DFT results

- La2Ir4GaAs3 (P-4m2): r2SCAN mean atoms-in-molecules (AIM) charge on La 1.61 e, mean atoms-in-molecules (AIM) charge on Ir -0.85 e, mean atoms-in-molecules (AIM) charge on Ga 0.51 e, mean atoms-in-molecules (AIM) charge on As -0.11 e
- Ba1 F6 K1 Pd1 (Cm): r2SCAN energy above the convex hull 10 meV atom⁻¹, cohesive energy (E_coh) 4.16 eV/atom, ρ_calc 4.96 g/cm3